First-principles data

formula; symmetry; theory; result
α-Bi₂Te₃; -; r2SCAN+U+rVV10; interlayer sliding barrier 2.91 meV/Å²
FHNiO; R3m; r2SCAN+U+rVV10; "interlayer sliding barrier 4.90 meV/Å²; barrier height for layer gliding (at the higher-barrier gap where there are two) 4.90 meV/Å²"
HSe₂V; R3m; r2SCAN+rVV10; "interlayer sliding barrier 1.33 meV/Å²; barrier height for layer gliding (at the higher-barrier gap where there are two) 1.33 meV/Å²"